r2SCAN meta-GGA gives tetragonal NiAu<sub>2</sub>Sn<sub>2</sub> (I4<sub>1</sub>/amd) a Ni–Sn nearest-neighbor distance of 2.50 angstrom and a Ni–Au nearest-neighbor distance of 2.72 angstrom.

r2SCAN meta-GGA predicts that tetragonal Ca<sub>2</sub>InGa<sub>3</sub>Al<sub>4</sub> (P-4m2) has a Ga–Al nearest-neighbor distance of 2.47 angstrom, an In–Al nearest-neighbor distance of 2.69 angstrom and a Ca–Al nearest-neighbor distance of 3.33 angstrom.

r²SCAN+rVV10 predicts that K3Pb2PaS6 (C2/m) has a Pa–S nearest-neighbor distance of 2.67 angstrom, a Pb–S nearest-neighbor distance of 2.96 angstrom and a K–S nearest-neighbor distance of 3.12 angstrom.

r²SCAN+U predicts that CsV2MoO8 (P-1) has a V–O nearest-neighbor distance of 1.62 angstrom, a Mo–O nearest-neighbor distance of 1.89 angstrom and a Cs–O nearest-neighbor distance of 3.21 angstrom.

r2SCAN meta-GGA predicts that rhombohedral K<sub>3</sub>AgHf<sub>3</sub>S<sub>8</sub> (R-3m) has a Hf–S nearest-neighbor distance of 2.54 angstrom, an Ag–S nearest-neighbor distance of 2.74 angstrom and a K–S nearest-neighbor distance of 3.11 angstrom.

r²SCAN+rVV10 gives Y2CClF (P3m1) an Y–F nearest-neighbor distance of 2.30 angstrom, an Y–C nearest-neighbor distance of 2.46 angstrom and an Y–Cl nearest-neighbor distance of 2.81 angstrom.

r2SCAN meta-GGA gives tetragonal SrPd<sub>9</sub>As<sub>2</sub> (I4<sub>1</sub>/amd) a Pd–As nearest-neighbor distance of 2.56 angstrom and a Sr–Pd nearest-neighbor distance of 3.32 angstrom.

r2SCAN meta-GGA predicts that tetragonal Ta<sub>3</sub>Au (P4/mmm) has a first-neighbor distance r(Ta–Ta) of 2.82 angstrom and a Ta–Au nearest-neighbor distance of 2.88 angstrom.